First-principles data

Compound & Symmetry & Case & Functional & Remark & Result \\
\hline
COTe & R3m & - & HSE06+D3 & - & theoretical bandgap 3.98 eV \\
IrMg$_2$BiO$_8$ & Cmmm, no. 65 & - & DFT (r2SCAN) & - & one-dimensional rms displacement of Bi atoms at 298 K 0.070 angstrom; one-dimensional rms displacement of Mg atoms at 298 K 0.076 angstrom; one-dimensional rms displacement of Ir atoms at 298 K 0.056 angstrom; one-dimensional rms displacement of O atoms at 298 K 0.083 angstrom \\
SnAuF$_6$ & P$\bar{1}$, no. 2 & - & hybrid DFT (HSE06) & - & theoretical bandgap 3.12 eV \\
Ti$_3$ZrCa$_4$Si$_4$O$_{20}$ & P$\bar{1}$, no. 2 & - & DFT (r2SCAN) & - & average volume per atom 11.8 Å³/atom \\
c-BN & - & O substitutional on N & DD-RSH-CAM & further charges may be stable & zero-phonon energy for hole capture at a centre of charge 0 5.97 eV; reorganisation energy λ for hole capture by a centre of charge 0 0.97 eV; average phonon energy ⟨ħω⟩ for hole trapping at a defect of charge 0 92 meV; HR factor S, lower limit (h⁺ capture, charge state 0) 10.5; classical nonradiative hole-trapping barrier (defect charge 0 before capture) 6.48 eV; emission peak energy for radiative hole capture in charge state 0 5.00 eV \\
ScY$_3$ & P$\bar{6}$m2, no. 187 & - & DFT (r2SCAN) & - & average volume of yttrium atoms by Bader partitioning 31.3 Å^3; average volume of scandium atoms by Bader partitioning 26.2 Å^3 \\
AgP$_2$ & C2/m, no. 12 & - & DFT (r2SCAN) & - & average volume of silver atoms by Bader partitioning 19.1 Å^3; average volume of phosphorus atoms by Bader partitioning 17.8 Å^3 \\
Na2Se3 & Pnma & As on Se's site, site 4c at 0.38 0.25 0.2, in the growth that favours it most & r2SCAN with HSE06 band edges & - & E$_f$(q = +1, E$_F$ = E$_{VBM}$) 0.66 eV; E$_f$(q = 0, E$_F$ = E$_{VBM}$) 0.94 eV; E$_f$(q = -1, E$_F$ = E$_{VBM}$) 2.09 eV \\
GaNiTeO$_6$ & P$\bar{3}$1c, no. 163 & - & r2SCAN+U & - & largest sphere-integrated spin magnetisation 1.77 Bohr magnetons; relative energy of the lowest-lying non-altermagnetic spin structure (lowest altermagnet taken as zero) -96 meV per magnetic atom \\
IrZr$_6$Ge$_2$ & P$\bar{6}$2m, no. 189 & - & DFT (r2SCAN) & - & plasma energy 3.11 eV; root mean square (RMS) electron velocity on the Fermi surface 2.57 ×10⁵ m/s; product of resistivity and mean free path 14.0 ×10⁻¹⁶ Ω m²; smallest principal plasma frequency 2.34 eV; largest principal plasma frequency 4.24 eV; ρ × λ (best axis) 8.01 ×10⁻¹⁶ Ω m² \\
C$_{42}$H$_{30}$N$_2$O$_2$ & P$\bar{1}$, no. 2 & - & r2SCAN+rVV10 & - & magnitude of e²qQ/h at the N site 4.95 MHz; highest-frequency N NQR line 4.00 MHz \\
GaIn$_2$Lu$_2$N$_5$ & R$\bar{3}$m, no. 166 & - & MACE-MPA-0 (machine-learned potential) & - & lowest Γ-point phonon frequency excluding acoustic modes (imaginary reported as negative) 53.46 cm⁻¹ \\
Ba$_6$OSe$_3$S$_2$ & C2/m, no. 12 & - & r2SCAN+rVV10 & - & m*$_{DOS}$ (electrons) 0.62 m₀; effective conduction band density of states (300 K) 1.2e+19 cm⁻³; spacing of the two lowest CBs 0.51 eV; effective mass of a hole (m*$_h$) 1.0 m₀; density of states effective mass of holes 1.7 m₀; effective density of states in the valence band at 300 K 5.4e+19 cm⁻³ \\
FeAlO3 & Pna21 & - & DFT (r2SCAN) & - & MFA critical temperature T$_c$ 844 K; Weiss constant θ -1010 K; magnon band width 103 meV \\
AgC$_2$N$_3$ & Pnma, no. 62 & under biaxial strain of +2.4% in the (100) plane & DFT (PBEsol) & doubtful & m$_h$* (harmonic average over directions) 1.255 m₀ \\
Nb2InC & R3m & - & DFT (r2SCAN) & - & elastic stiffness C11 313 GPa; elastic stiffness C12 80.0 GPa; elastic stiffness C13 111 GPa; elastic stiffness C33 295 GPa; elastic stiffness C44 109 GPa; elastic stiffness C14 -15.1 GPa \\
LaSi$_2$P$_6$ & Cmc2$_1$, no. 36 & - & DFT (r2SCAN) & - & average volume per atom 21.0 Å³/atom \\
CoK$_2$SiO$_4$ & Pca2$_1$, no. 29 & - & r2SCAN+U & - & total magnetic moment per atom 0.00 μB/atom \\
amorphous La$_{14.5}$Nb$_{13.4}$Ba$_{8.3}$O$_{63.7}$ & - & - & r2SCAN+rVV10 & a learned potential made the glass & ρ 5.327 g cm⁻³; modulus of elasticity in tension 58.241 GPa; mean number of nearest neighbours around a cation 6.353; average bond distance 2.384 angstrom; formation energy per atom -3.338 eV/atom \\
AlCoMn$_2$ & F$\bar{4}$3m, no. 216 & +1% strain applied along the [001] axis & mBJ & - & max. atomic spin moment m$_s$ 3.319 Bohr magnetons \\
Y3Ni7Si2 & R-3m & - & DFT (r2SCAN) & - & V$_{zz}$ at the Si nucleus -3.68 ×10²¹ V/m²; η of the EFG at Si 0.00 \\
Mn(H$_2$PO$_4$)$_2$·4H$_2$O & P$\bar{1}$, no. 2 & - & r2SCAN+U+rVV10 & - & ⟨q$_{Bader}$⟩(Mn) 1.64 e; ⟨q$_{Bader}$⟩(H) 0.65 e; ⟨q$_{Bader}$⟩(P) 3.88 e; ⟨q$_{Bader}$⟩(O) -1.43 e \\
Rb$_2$S$_3$(010) on top of Na$_3$AgO$_2$(001) & - & - & r2SCAN+rVV10 with HSE06 band edges & - & band offset VBM(Rb$_2$S$_3$) − VBM(Na$_3$AgO$_2$) -1.09 eV; band offset CBM(Rb$_2$S$_3$) − CBM(Na$_3$AgO$_2$) -0.986 eV \\
Pu$_2$Na$_2$O$_7$ & C2/m, no. 12 & - & DFT (r2SCAN) & - & total spin magnetic moment with spin-orbit coupling 3.78 μB per formula unit \\
AlRh$_2$Fe & P4/mmm, no. 123 & ↑↑↓ spin order & DFT (PBEsol) & - & total magnetic moment per atom 0.37 μB/atom \\
Hf$_4$SbAsP$_2$ & P$\bar{6}$m2, no. 187 & - & DFT (r2SCAN) & - & intensity reflection coefficient at 450 nm 46 %; intensity reflection coefficient at 550 nm 44 %; intensity reflection coefficient at 633 nm 47 %; intensity reflection coefficient at 650 nm 49 % \\
BiFeZr & F$\bar{4}$3m, no. 216 & double counting: fixed, bands: pbesol, kelvin: 600 & PBEsol+DMFT at 600 K with a fixed double counting & - & magnetic-ion character at the poorer band edge in DMFT, set to 0 if gapless or if a wide band determines the gap 0.00 % \\
MgXe$_2$ & P4/nmm, no. 129 & - & r2SCAN+rVV10 & - & plasma energy 2.05 eV; root mean square (RMS) electron velocity on the Fermi surface 6.45 ×10⁵ m/s; product of resistivity and mean free path 82.2 ×10⁻¹⁶ Ω m²; smallest principal plasma frequency 0.02 eV; largest principal plasma frequency 2.51 eV; ρ × λ (best axis) 54.8 ×10⁻¹⁶ Ω m² \\
Zn$_3$Mg$_3$S$_2$Se$_4$ & Cm, no. 8 & - & DFT (r2SCAN) & - & average volume per atom 23.3 Å³/atom \\
Ga2Al3SeI8Br & P1 & - & Meep, on r2SCAN with the gap of HSE06 & - & wire-grid polarizer extinction ratio at 193 nm 44.0 dB; transmission of the wire grid at 193 nm 28 % \\
In$_2$BiRbBr$_6$ & R3, no. 146 & - & r2SCAN+rVV10 & - & E$_{form}$ -0.98 eV/atom \\
Cr3Si on AlN(000-1) & - & - & r2SCAN with HSE06 band edges & this method failed its lab check & Φ$_{Bn}$ 2.40 eV; Φ$_{Bp}$ 3.20 eV \\